First-principles data

InAu3Sc4 (R-3m, #166) was studied in DFT-LDA, where its unit cell volume (hexagonal axes) equals 452.8 Å³ and its number of atoms in the cell equals 24.
AlCu2Ag (P-6m2, #187) was studied in GGA-PBE, where its unit cell volume (Z = 1) equals 66.69 Å³.
antifluorite ReK2Br6 (Fm-3m, #225) was studied in PET-OMat-S (machine-learned potential) (remark: not the ground state), where its unit cell volume equals 1209 Å³ and its number of formula units Z equals 4.
Within SevenNet-l3i5 (machine-learned potential), NiMn3Y2Si4 (P-4m2, #115) is found to have a unit cell volume (Z = 1) of 155.8 Å³.
Within GGA-PBEsol, Ta3W5 (Im-3m) is found to have a unit-cell volume (Z = 2) of 260.3 Å³.
Within MS-PBEl, TaCo (Pm-3m) (remark: not the ground state) is found to have a cell volume of 28.72 Å³, a number of formula units Z of 1 and a volume per atom of 14.36 Å³.
Within PET-OMat-S (machine-learned potential), Zr2LuY3P6 (Amm2, #38) is found to have a volume of the conventional unit cell (Z = 2) of 500.9 Å³.
Within MACE-MPA-0 (machine-learned potential), InAg (Pnma, #62) is found to have a volume of the conventional unit cell (Z = 4) of 172.6 Å³.
CaTe (P6_3/mmc, #194) was studied in r2SCAN-L, where its cell volume equals 129.4 Å³, its number of atoms in the cell equals 4 and its volume per atom equals 32.34 Å³.
Within EAM (force field), ordered W0.8Mo0.2 (R-3m, #166) is found to have a conventional cell volume (hexagonal axes, 15 atoms) of 238.3 Å³ and a volume per atom of 15.88 Å³.
Within r²SCAN, Pb3Sn5S2Se2Te4 (P1, #1) is found to have a conventional cell volume of 485.7 Å³, a number of formula units Z of 1 and a volume per atom of 30.35 Å³.
Ga2Al2As3Bi (Cm) was studied in r²SCAN, where its unit cell volume equals 401.0 Å³ and its number of atoms in the cell equals 16.
ZrHf2S5Te (P1, #1) was studied in HSE06+D3, where its cell volume V equals 223.0 Å³ and its number of formula units Z equals 1.
SnGaBaH (P3m1, #156) was studied in r²SCAN, where its unit cell volume (4 atoms) equals 96.92 Å³.
Ir6CaGe3Si (P-6m2, #187) was studied in r²SCAN, where its unit cell volume equals 169.2 Å³ and its number of atoms in the cell equals 11.
Within rVV10, In4SeS (P-3m1, #164) is found to have a volume of the conventional unit cell of 332.7 Å³, a number of formula units Z of 2 and a volume per atom of 27.72 Å³.
InScYN3 (P3m1, #156) was studied in DFT-LDA, where its volume of the conventional unit cell (Z = 1) equals 74.49 Å³.
Within DFT-LDA, GeP (R-3m, #166) is found to have a unit cell volume (hexagonal axes, 12 atoms) of 246.2 Å³.
Within r²SCAN, Zr4Ni3S8 (P3m1, #156) is found to have a cell volume V (15 atoms) of 271.8 Å³.
Within GGA-PBEsol, L12 TiPd3 (Pm-3m) is found to have a volume of the conventional unit cell (4 atoms) of 57.79 Å³.
Within r²SCAN, Al7Zn4Ag (P-3m1, #164) is found to have a unit cell volume (12 atoms) of 187.6 Å³.
Within r2SCANh, HfZnLu2O6 (P2_1/c, #14) is found to have a unit cell volume of 238.6 Å³, a number of formula units Z of 2 and a volume per atom of 11.93 Å³.
SnCdPb2Se4 (R3m, #160) was studied in r²SCAN, where its unit-cell volume (hexagonal axes, Z = 3) equals 653.6 Å³.
Cr3CsS3 (P6_3/m, #176) was studied in r²SCAN, where its volume of the conventional unit cell equals 330.7 Å³, its number of formula units Z equals 2 and its volume per atom equals 23.62 Å³.
TiInTl2Cl6 (R-3, #148) was studied in GGA-PBEsol, where its volume of the unit cell (hexagonal axes) equals 849.4 Å³ and its number of formula units Z equals 3.
Within GGA-PBEsol, IrK2Cl2Br4 (I4/mmm, #139) is found to have a volume of the unit cell (Z = 2) of 500.8 Å³.
GeTiO3 (P21/m) was studied in rVV10, where its unit-cell volume equals 139.3 Å³ and its number of formula units Z equals 2.
Within GGA-PBEsol, PdCoW8Si2 (P422, #89) is found to have a cell volume (Z = 1) of 174.0 Å³.
Within OFR2, Rh2Ni (Immm, #71) is found to have a unit-cell volume of 75.54 Å³ and a number of atoms in the cell of 6.
Within rev-vdW-DF2, Au2SbBi (P4/mmm, #123) is found to have a unit-cell volume (Z = 1) of 98.37 Å³.
ordered BaZr0.5Ti0.5O3 (P4/mmm, #123) was studied in GGA-PBEsol, where its unit cell volume equals 136.6 Å³, its number of atoms in the cell equals 10 and its volume per atom equals 13.66 Å³.
Within r²SCAN, PdB (P-3m1) is found to have a unit cell volume (4 atoms) of 44.16 Å³ and a volume per atom of 11.04 Å³.